{"formula": "Cs2Pt3PaO12", "sg": "#166", "xc": "r2SCAN", "energy above hull [meV/atom]": 85, "cohesive energy [eV/atom]": 4.58, "states at Fermi level [per eV per atom]": 0.41, "unenhanced Sommerfeld coefficient [mJ/(mol K²)]": 17.3, "density [g/cm³]": 7.36, "formation energy with spin-orbit coupling [eV/atom]": -1.349}
{"formula": "Sc4Pd2Ag", "sg": "R-3m", "xc": "r2SCAN", "energy above hull [meV/atom]": 84, "cohesive energy [eV/atom]": 4.42, "states at Fermi level [per eV per atom]": 0.74, "unenhanced Sommerfeld coefficient [mJ/(mol K²)]": 12.18, "density [g/cm³]": 5.87}
{"formula": "Hf4TiZn5", "sg": "P4/mmm", "xc": "r2SCAN", "energy above hull [meV/atom]": 18, "cohesive energy [eV/atom]": 3.98, "states at Fermi level [per eV per atom]": 0.24, "unenhanced Sommerfeld coefficient [mJ/(mol K²)]": 5.6, "density [g/cm³]": 10.54, "formation energy with spin-orbit coupling [eV/atom]": -0.233}
{"formula": "Zr5BN4", "sg": "#87", "xc": "r2SCAN", "energy above hull [meV/atom]": 20, "cohesive energy [eV/atom]": 7.10, "states at Fermi level [per eV per atom]": 0.26, "unenhanced Sommerfeld coefficient [mJ/(mol K²)]": 6.2, "density [g/cm³]": 6.93}
{"formula": "Nb5Rh6Ga", "sg": "Immm", "xc": "r2SCAN", "energy above hull [meV/atom]": 0.0, "cohesive energy [eV/atom]": 6.18, "states at Fermi level [per eV per atom]": 0.48, "unenhanced Sommerfeld coefficient [mJ/(mol K²)]": 13.6, "density [g/cm³]": 10.38}
{"formula": "HfIrGa5", "sg": "#123", "xc": "r2SCAN", "energy above hull [meV/atom]": 19, "cohesive energy [eV/atom]": 4.39, "states at Fermi level [per eV per atom]": 0.33, "unenhanced Sommerfeld coefficient [mJ/(mol K²)]": 5.39, "density [g/cm³]": 10.13, "formation energy with spin-orbit coupling [eV/atom]": -0.432}
{"formula": "Ni3As", "sg": "Cmcm", "xc": "r2SCAN", "energy above hull [meV/atom]": 40, "cohesive energy [eV/atom]": 4.36, "states at Fermi level [per eV per atom]": 0.70, "unenhanced Sommerfeld coefficient [mJ/(mol K²)]": 6.60, "density [g/cm³]": 8.80}
{"formula": "NiRh4Si2", "sg": "#166", "xc": "r2SCAN", "energy above hull [meV/atom]": 13, "cohesive energy [eV/atom]": 5.74, "states at Fermi level [per eV per atom]": 0.50, "unenhanced Sommerfeld coefficient [mJ/(mol K²)]": 8.26, "density [g/cm³]": 9.37}
{"formula": "Ag5TeO4", "sg": "#12", "xc": "r2SCAN", "energy above hull [meV/atom]": 83, "cohesive energy [eV/atom]": 3.20, "states at Fermi level [per eV per atom]": 0.10, "unenhanced Sommerfeld coefficient [mJ/(mol K²)]": 2.2, "density [g/cm³]": 8.25, "formation energy with spin-orbit coupling [eV/atom]": -0.397}
{"formula": "Sb4Te2Se", "sg": "#166", "xc": "r²SCAN+rVV10", "energy above hull [meV/atom]": 4, "cohesive energy [eV/atom]": 2.83, "states at Fermi level [per eV per atom]": 0.04, "unenhanced Sommerfeld coefficient [mJ/(mol K²)]": 0.63, "density [g/cm³]": 6.28, "formation energy with spin-orbit coupling [eV/atom]": -0.128}
{"formula": "Sr2Mg2Zn15", "sg": "#166", "xc": "r2SCAN", "energy above hull [meV/atom]": 36, "cohesive energy [eV/atom]": 1.72, "states at Fermi level [per eV per atom]": 0.37, "unenhanced Sommerfeld coefficient [mJ/(mol K²)]": 16.5, "density [g/cm³]": 6.14}
{"formula": "Sc2Pt2In", "sg": "#127", "xc": "r2SCAN", "energy above hull [meV/atom]": 1, "cohesive energy [eV/atom]": 5.51, "states at Fermi level [per eV per atom]": 0.51, "unenhanced Sommerfeld coefficient [mJ/(mol K²)]": 5.95, "density [g/cm³]": 10.38, "formation energy with spin-orbit coupling [eV/atom]": -1.124}